MgCd3HgSeTe4 (Cm) / HSE / average bond length from Cd to its 4 closest atoms 2.808 Å / average bond length from Mg to its 4 closest atoms 2.790 Å